First-principles data

We ran PBEsol+DMFT on the (11-20) face of Mn4AlC2As in P-6m2 (t_film = 5.8 Å) and found that its long-time d-shell moment in the paramagnet (maximum over sites) is 2.267 Bohr magnetons and its maximum instantaneous local moment of a d shell is 2.783 Bohr magnetons.
When the (100) face of LaNiAs2 in P4/nmm (t_film = 9.9 Å) is calculated with PBEsol+DMFT, the long-time d-shell moment in the paramagnet (maximum over sites) is 0.147 Bohr magnetons, the maximum instantaneous local moment of a d shell is 1.006 Bohr magnetons and the mass enhancement m*/m is 1.238.
We ran PBEsol+DMFT on Zr3CrSe6 in R-3 and found that its long-time d-shell moment in the paramagnet (maximum over sites) is 4.413 Bohr magnetons and its maximum instantaneous local moment of a d shell is 4.487 Bohr magnetons.
When the Mg_Ti^{×} defect in Mg2Ti3AlS8 in R-3m (periodic cell with 28 atoms) is calculated with PBEsol+DMFT, the long-time d-shell moment in the paramagnet (maximum over sites) is 0.558 Bohr magnetons and the maximum instantaneous local moment of a d shell is 1.508 Bohr magnetons.
We ran PBEsol+DMFT on IrPd3 in Pm-3m and found that its long-time d-shell moment in the paramagnet (maximum over sites) is 0.046 Bohr magnetons, its maximum instantaneous local moment of a d shell is 0.764 Bohr magnetons and its mass enhancement m*/m is 1.058.
We ran PBEsol+DMFT on CrRh2Sn in I4/mmm and found that its long-time d-shell moment in the paramagnet (maximum over sites) is 3.292 Bohr magnetons and its maximum instantaneous local moment of a d shell is 3.573 Bohr magnetons.
When the Zr_Sr defect in SrCr2P2 in I4/mmm (1 out of 5) is calculated with PBEsol+DMFT, the long-time d-shell moment in the paramagnet (maximum over sites) is 1.227 Bohr magnetons and the maximum instantaneous local moment of a d shell is 2.308 Bohr magnetons.
We ran PBEsol+DMFT on ZrGa2-type TiAl2 (sheared by +6.75% between the [100] and [001] axes) and found that its long-time d-shell moment in the paramagnet (maximum over sites) is 0.134 Bohr magnetons, its maximum instantaneous local moment of a d shell is 1.650 Bohr magnetons and its mass enhancement m*/m is 1.153.
When Fe2Co in P-3m1 (+1.2% (0001) biaxial strain) is calculated with PBEsol+DMFT, the long-time d-shell moment in the paramagnet (maximum over sites) is 1.961 Bohr magnetons and the maximum instantaneous local moment of a d shell is 2.442 Bohr magnetons.
When Mn6RuPd in Pm-3 (in the V6RuPd lattice) is calculated with PBEsol+DMFT, the long-time d-shell moment in the paramagnet (maximum over sites) is 3.209 Bohr magnetons and the maximum instantaneous local moment of a d shell is 3.455 Bohr magnetons.
When NiAgB2F8 in P-3m1 (on the lattice of PdAgB2F8) is calculated with PBEsol+DMFT, the long-time d-shell moment in the paramagnet (maximum over sites) is 0.993 Bohr magnetons and the maximum instantaneous local moment of a d shell is 1.002 Bohr magnetons.
When CuAl2-type FeGe2 is calculated with PBEsol+DMFT, the long-time d-shell moment in the paramagnet (maximum over sites) is 0.937 Bohr magnetons, the maximum instantaneous local moment of a d shell is 1.901 Bohr magnetons and the mass enhancement m*/m is 2.622.
We ran PBEsol+DMFT on Mg5Ni in P4/mmm and found that its long-time d-shell moment in the paramagnet (maximum over sites) is 0.048 Bohr magnetons, its maximum instantaneous local moment of a d shell is 0.817 Bohr magnetons and its mass enhancement m*/m is 1.069.
We ran PBEsol+DMFT on TaVMn in Imma and found that its long-time d-shell moment in the paramagnet (maximum over sites) is 0.514 Bohr magnetons, its maximum instantaneous local moment of a d shell is 2.045 Bohr magnetons and its mass enhancement m*/m is 1.419.
We ran PBEsol+DMFT on the (001) face of Cr2Hf2C3 in C2/m (t_film = 14.5 Å) and found that its long-time d-shell moment in the paramagnet (maximum over sites) is 1.213 Bohr magnetons and its maximum instantaneous local moment of a d shell is 2.213 Bohr magnetons.
When Ti6Pb2O in P-3m1 is calculated with PBEsol+DMFT, the long-time d-shell moment in the paramagnet (maximum over sites) is 0.316 Bohr magnetons, the maximum instantaneous local moment of a d shell is 1.678 Bohr magnetons and the mass enhancement m*/m is 1.388.
We ran PBEsol+DMFT on Rh3CoGa2 in P2/m and found that its long-time d-shell moment in the paramagnet (maximum over sites) is 1.929 Bohr magnetons and its maximum instantaneous local moment of a d shell is 2.055 Bohr magnetons.
When NiCu2 in I4/mmm (-2.4% uniaxial strain along [110]) is calculated with PBEsol+DMFT, the long-time d-shell moment in the paramagnet (maximum over sites) is 0.215 Bohr magnetons, the maximum instantaneous local moment of a d shell is 0.987 Bohr magnetons and the mass enhancement m*/m is 1.660.
When RuAl4 in P-6m2 (in the AgAl4 lattice) is calculated with PBEsol+DMFT, the long-time d-shell moment in the paramagnet (maximum over sites) is 0.053 Bohr magnetons, the maximum instantaneous local moment of a d shell is 1.440 Bohr magnetons and the mass enhancement m*/m is 1.070.
When W2CrSe4Te2 in P3m1 is calculated with PBEsol+DMFT (remark: not the ground state), the long-time d-shell moment in the paramagnet (maximum over sites) is 0.153 Bohr magnetons and the maximum instantaneous local moment of a d shell is 2.127 Bohr magnetons.
We ran PBEsol+DMFT on Pd3CoPtNi7 in Pmm2 and found that its long-time d-shell moment in the paramagnet (maximum over sites) is 1.669 Bohr magnetons and its maximum instantaneous local moment of a d shell is 1.913 Bohr magnetons.
We ran PBEsol+DMFT on CoCuAl in I4mm (-0.75% uniaxial strain along [100]) and found that its long-time d-shell moment in the paramagnet (maximum over sites) is 0.180 Bohr magnetons, its maximum instantaneous local moment of a d shell is 1.369 Bohr magnetons and its mass enhancement m*/m is 1.372.
When Ta3FeNi in Cmmm (1/1 SL) is calculated with PBEsol+DMFT, the long-time d-shell moment in the paramagnet (maximum over sites) is 1.062 Bohr magnetons, the maximum instantaneous local moment of a d shell is 2.001 Bohr magnetons and the mass enhancement m*/m is 1.845.
When MoAl5 in R-3c is calculated with PBEsol+DMFT, the long-time d-shell moment in the paramagnet (maximum over sites) is 0.085 Bohr magnetons, the maximum instantaneous local moment of a d shell is 1.727 Bohr magnetons and the mass enhancement m*/m is 1.050.
We ran PBEsol+DMFT on ordered Ti2CoAl0.5Ga2.5 in I4mm and found that its long-time d-shell moment in the paramagnet (maximum over sites) is 0.307 Bohr magnetons, its maximum instantaneous local moment of a d shell is 1.647 Bohr magnetons and its mass enhancement m*/m is 1.453.
We ran PBEsol+DMFT on CoPt4Ni3 in I4/mmm (external pressure of 3 GPa) and found that its long-time d-shell moment in the paramagnet (maximum over sites) is 1.328 Bohr magnetons, its maximum instantaneous local moment of a d shell is 1.817 Bohr magnetons and its mass enhancement m*/m is 1.975.
When antiperovskite Fe3CuN is calculated with PBEsol+DMFT, the long-time d-shell moment in the paramagnet (maximum over sites) is 1.743 Bohr magnetons, the maximum instantaneous local moment of a d shell is 2.343 Bohr magnetons and the mass enhancement m*/m is 4.440.
We ran PBEsol+DMFT on RuIr in P4/nmm and found that its long-time d-shell moment in the paramagnet (maximum over sites) is 0.121 Bohr magnetons, its maximum instantaneous local moment of a d shell is 1.588 Bohr magnetons and its mass enhancement m*/m is 1.112.
When A15 Nb3Sn (-3% biaxial strain in (110), no Poisson relaxation) is calculated with PBEsol+DMFT, the long-time d-shell moment in the paramagnet (maximum over sites) is 0.157 Bohr magnetons, the maximum instantaneous local moment of a d shell is 1.736 Bohr magnetons and the mass enhancement m*/m is 1.119.
When ordered Hf0.5Zr0.5IrCoIn in P-4m2 is calculated with PBEsol+DMFT, the long-time d-shell moment in the paramagnet (maximum over sites) is 0.802 Bohr magnetons, the maximum instantaneous local moment of a d shell is 1.552 Bohr magnetons and the mass enhancement m*/m is 2.465.
We ran PBEsol+DMFT on AuBiCo6In4 in P3m1 and found that its long-time d-shell moment in the paramagnet (maximum over sites) is 1.781 Bohr magnetons and its maximum instantaneous local moment of a d shell is 1.941 Bohr magnetons.
We ran PBEsol+DMFT on HfCo2Sn in Pm-3m and found that its long-time d-shell moment in the paramagnet (maximum over sites) is 0.397 Bohr magnetons, its maximum instantaneous local moment of a d shell is 1.418 Bohr magnetons and its mass enhancement m*/m is 1.643.